Calculated properties

According to r²SCAN+U+rVV10, C2H9CoNO7P2 in P-1 has a bulk modulus divided by modulus of rigidity of 1.80, a speed of longitudinal sound waves of 5.48 km/s, a transverse elastic wave velocity vt of 3.10 km/s, a Debye sound velocity vD of 3.44 km/s, a characteristic Debye temperature Θ of 498 K and a minimum lattice thermal conductivity of 1.5 W/m·K.

At the r²SCAN level, PdS in P42/mmc shows a bulk modulus divided by modulus of rigidity of 5.19, a speed of longitudinal sound waves of 4.78 km/s, a transverse elastic wave velocity vt of 1.87 km/s, a Debye sound velocity vD of 2.12 km/s, a characteristic Debye temperature Θ of 237 K and a minimum lattice thermal conductivity of 0.67 W/m·K.

According to r²SCAN, Ag3Fe(CN)6 in P-31m has a bulk modulus divided by modulus of rigidity of 2.40, a speed of longitudinal sound waves of 3.51 km/s, a transverse elastic wave velocity vt of 1.82 km/s, a Debye sound velocity vD of 2.03 km/s, a characteristic Debye temperature Θ of 231 K and a minimum lattice thermal conductivity of 0.58 W/m·K.

According to r²SCAN, the Sr-Pt-Sn compound Sr₂PtSn₂ in C2/m (remark: metallic, and in good metals electrons carry most of the heat) has a bulk modulus divided by modulus of rigidity of 1.93, a speed of longitudinal sound waves of 3.49 km/s, a transverse elastic wave velocity vt of 1.93 km/s, a Debye sound velocity vD of 2.15 km/s, a characteristic Debye temperature Θ of 209 K and a minimum lattice thermal conductivity of 0.44 W/m·K.

According to r²SCAN, the yttrium magnesium carbide Y₂MgC in P6₃/mmc (remark: metallic, and in good metals electrons carry most of the heat) has a bulk modulus divided by modulus of rigidity of 1.87, a speed of longitudinal sound waves of 4.99 km/s, a transverse elastic wave velocity vt of 2.79 km/s, a Debye sound velocity vD of 3.11 km/s, a characteristic Debye temperature Θ of 321 K and a minimum lattice thermal conductivity of 0.71 W/m·K.

At the r²SCAN level, the lanthanum tungsten oxide La₂W₃O₁₂ in C2/c shows a bulk modulus divided by modulus of rigidity of 2.07, a speed of longitudinal sound waves of 3.96 km/s, a transverse elastic wave velocity vt of 2.14 km/s, a Debye sound velocity vD of 2.39 km/s, a characteristic Debye temperature Θ of 287 K and a minimum lattice thermal conductivity of 0.75 W/m·K.

At the r²SCAN+U level, β1-K₂UF₆ shows a bulk modulus divided by modulus of rigidity of 2.21, a speed of longitudinal sound waves of 4.03 km/s, a transverse elastic wave velocity vt of 2.14 km/s, a Debye sound velocity vD of 2.39 km/s, a characteristic Debye temperature Θ of 286 K and a minimum lattice thermal conductivity of 0.75 W/m·K.

According to r²SCAN, the barium copper phosphide BaCu₈P₄ in I4/m (remark: metallic, and in good metals electrons carry most of the heat) has a bulk modulus divided by modulus of rigidity of 2.50, a speed of longitudinal sound waves of 4.92 km/s, a transverse elastic wave velocity vt of 2.51 km/s, a Debye sound velocity vD of 2.82 km/s, a characteristic Debye temperature Θ of 339 K and a minimum lattice thermal conductivity of 0.90 W/m·K.

According to r²SCAN, LaScGa6 in P4/mmm (remark: metallic, and in good metals electrons carry most of the heat) has a bulk modulus divided by modulus of rigidity of 1.81, a speed of longitudinal sound waves of 4.38 km/s, a transverse elastic wave velocity vt of 2.47 km/s, a Debye sound velocity vD of 2.75 km/s, a characteristic Debye temperature Θ of 304 K and a minimum lattice thermal conductivity of 0.72 W/m·K.

At the r²SCAN level, CaIrGaSn in Cmc21 (remark: metallic, and in good metals electrons carry most of the heat) shows a bulk modulus divided by modulus of rigidity of 1.95, a speed of longitudinal sound waves of 3.94 km/s, a transverse elastic wave velocity vt of 2.18 km/s, a Debye sound velocity vD of 2.42 km/s, a characteristic Debye temperature Θ of 263 K and a minimum lattice thermal conductivity of 0.61 W/m·K.

According to r²SCAN, the samarium rhodium germanide SmRh₆Ge₄ in P6̄m2 (remark: metallic, and in good metals electrons carry most of the heat) has a bulk modulus divided by modulus of rigidity of 2.33, a speed of longitudinal sound waves of 5.46 km/s, a transverse elastic wave velocity vt of 2.85 km/s, a Debye sound velocity vD of 3.19 km/s, a characteristic Debye temperature Θ of 381 K and a minimum lattice thermal conductivity of 1.0 W/m·K.

According to r²SCAN+rVV10, KSrPS₄ in Pnma has a bulk modulus divided by modulus of rigidity of 3.30, a speed of longitudinal sound waves of 3.50 km/s, a transverse elastic wave velocity vt of 1.63 km/s, a Debye sound velocity vD of 1.83 km/s, a characteristic Debye temperature Θ of 185 K and a minimum lattice thermal conductivity of 0.43 W/m·K.

According to r²SCAN, the Ba-Mg-Ga compound BaMg₉Ga₃ in C2/m (remark: metallic, and in good metals electrons carry most of the heat) has a bulk modulus divided by modulus of rigidity of 1.52, a speed of longitudinal sound waves of 4.93 km/s, a transverse elastic wave velocity vt of 2.92 km/s, a Debye sound velocity vD of 3.24 km/s, a characteristic Debye temperature Θ of 341 K and a minimum lattice thermal conductivity of 0.75 W/m·K.

At the r²SCAN level, the Ba-Mg-Sn compound Ba₂MgSn in Fm3̄m (remark: metallic, and in good metals electrons carry most of the heat) shows a bulk modulus divided by modulus of rigidity of 1.56, a speed of longitudinal sound waves of 3.16 km/s, a transverse elastic wave velocity vt of 1.86 km/s, a Debye sound velocity vD of 2.06 km/s, a characteristic Debye temperature Θ of 181 K and a minimum lattice thermal conductivity of 0.33 W/m·K.

At the r²SCAN level, Na2UTiO6 in R3 shows a bulk modulus divided by modulus of rigidity of 2.80, a speed of longitudinal sound waves of 4.67 km/s, a transverse elastic wave velocity vt of 2.30 km/s, a Debye sound velocity vD of 2.58 km/s, a characteristic Debye temperature Θ of 324 K and a minimum lattice thermal conductivity of 0.92 W/m·K.

At the r²SCAN+rVV10 level, the Sr-Ca-Bi compound Sr₃Ca₄Bi₄ in Immm (remark: metallic, and in good metals electrons carry most of the heat) shows a bulk modulus divided by modulus of rigidity of 1.80, a speed of longitudinal sound waves of 3.29 km/s, a transverse elastic wave velocity vt of 1.86 km/s, a Debye sound velocity vD of 2.07 km/s, a characteristic Debye temperature Θ of 187 K and a minimum lattice thermal conductivity of 0.36 W/m·K.

At the r²SCAN+rVV10 level, ordered Cd₀.₈Zn₀.₂Te in R3m shows a bulk modulus divided by modulus of rigidity of 2.94, a speed of longitudinal sound waves of 3.32 km/s, a transverse elastic wave velocity vt of 1.61 km/s, a Debye sound velocity vD of 1.81 km/s, a characteristic Debye temperature Θ of 167 K and a minimum lattice thermal conductivity of 0.35 W/m·K.

According to r²SCAN, SmAu2Al2 in P4/nmm (remark: metallic, and in good metals electrons carry most of the heat) has a bulk modulus divided by modulus of rigidity of 2.64, a speed of longitudinal sound waves of 4.09 km/s, a transverse elastic wave velocity vt of 2.05 km/s, a Debye sound velocity vD of 2.30 km/s, a characteristic Debye temperature Θ of 253 K and a minimum lattice thermal conductivity of 0.62 W/m·K.

At the r²SCAN level, the Ag-Zn-Al compound AgZn₄Al in C2/c (remark: metallic, and in good metals electrons carry most of the heat) shows a bulk modulus divided by modulus of rigidity of 2.16, a speed of longitudinal sound waves of 3.98 km/s, a transverse elastic wave velocity vt of 2.13 km/s, a Debye sound velocity vD of 2.38 km/s, a characteristic Debye temperature Θ of 284 K and a minimum lattice thermal conductivity of 0.74 W/m·K.

At the r²SCAN level, the sodium indium fluoride Na₂InF₅ in Cmcm shows a bulk modulus divided by modulus of rigidity of 2.94, a speed of longitudinal sound waves of 4.23 km/s, a transverse elastic wave velocity vt of 2.05 km/s, a Debye sound velocity vD of 2.30 km/s, a characteristic Debye temperature Θ of 271 K and a minimum lattice thermal conductivity of 0.73 W/m·K.

At the r²SCAN+U level, CaMn(SO₄)₂ in P3̄m1 shows a bulk modulus divided by modulus of rigidity of 2.69, a speed of longitudinal sound waves of 6.27 km/s, a transverse elastic wave velocity vt of 3.12 km/s, a Debye sound velocity vD of 3.51 km/s, a characteristic Debye temperature Θ of 444 K and a minimum lattice thermal conductivity of 1.3 W/m·K.

According to r²SCAN, Li2CdSiO4 in Pnma has a bulk modulus divided by modulus of rigidity of 2.10, a speed of longitudinal sound waves of 5.96 km/s, a transverse elastic wave velocity vt of 3.22 km/s, a Debye sound velocity vD of 3.59 km/s, a characteristic Debye temperature Θ of 480 K and a minimum lattice thermal conductivity of 1.4 W/m·K.

At the r²SCAN+U level, the nickel scandium fluoride NiScF₆ in R3̄ shows a bulk modulus divided by modulus of rigidity of 0.71, a speed of longitudinal sound waves of 4.46 km/s, a transverse elastic wave velocity vt of 3.12 km/s, a Debye sound velocity vD of 3.39 km/s, a characteristic Debye temperature Θ of 429 K and a minimum lattice thermal conductivity of 1.1 W/m·K.

According to r²SCAN, V₂O₃(SO₄)₂ in P2₁/c has a bulk modulus divided by modulus of rigidity of 1.84, a speed of longitudinal sound waves of 5.29 km/s, a transverse elastic wave velocity vt of 2.97 km/s, a Debye sound velocity vD of 3.30 km/s, a characteristic Debye temperature Θ of 412 K and a minimum lattice thermal conductivity of 1.1 W/m·K.